Simulation summary

Calculations on BN [P6̄m2, hexagonal] with rVV10 yield a unit cell volume (Z = 1) of 12.28 Å³.